At the r²SCAN level, Ti6MnP2 (P-62m) shows an average Bader volume per Ti atom of 11.6 Å^3, an average Bader volume per Mn atom of 21.3 Å^3 and an average Bader volume per P atom of 21.9 Å^3.
At the HSE06 + spin-orbit coupling level, SrCaZnAs2 (Cmc2_1, no. 36) shows a relaxation-time-normalized electrical conductivity of the undoped crystal parallel to the a axis at 600 K of 3.9e-05 ×10¹⁸ per Ω m s, a relaxation-time-normalized electrical conductivity of the undoped crystal parallel to the a axis at 900 K of 0.0043 ×10¹⁸ per Ω m s, an intrinsic b-axis conductivity normalised by the relaxation time τ at 600 K of 9e-06 ×10¹⁸ per Ω m s, an intrinsic b-axis conductivity normalised by the relaxation time τ at 900 K of 0.00092 ×10¹⁸ per Ω m s, an undoped electrical conductivity over relaxation time along the c axis at 600 K of 1.9e-05 ×10¹⁸ per Ω m s and an undoped electrical conductivity over relaxation time along the c axis at 900 K of 0.0019 ×10¹⁸ per Ω m s.
At the r²SCAN level, GaNbO4 (C2/m, no. 12) shows a F_vib(50 K) of 72 meV per atom, a F_vib(100 K) of 71 meV per atom, a F_vib(200 K) of 63 meV per atom, a F_vib(298 K) of 48 meV per atom, a F_vib(600 K) of -32 meV per atom and a F_vib(1000 K) of -193 meV per atom.
According to r²SCAN, Cu3AuIn (Imma) has a N(EF) of 0.26 per eV per atom.